First-principles data

Crystal, Symmetry, Functional, Result
CuFeSe2, I-42d, r²SCAN, volume of the conventional unit cell (Z = 4) 337.6 Å³; volume per atom 21.10 Å³
Cu₃PSe₄ (copper selenophosphate), Pmn2₁, r²SCAN, volume of the conventional unit cell 325.8 Å³; number of atoms in the cell 16
Ba₃Ca₃CdAu₄ intermetallic, Cm, r²SCAN, volume of the conventional unit cell 700.0 Å³; number of atoms in the cell 22
ReMo2WB8, Pm, r²SCAN, volume of the conventional unit cell 108.9 Å³; number of formula units Z 1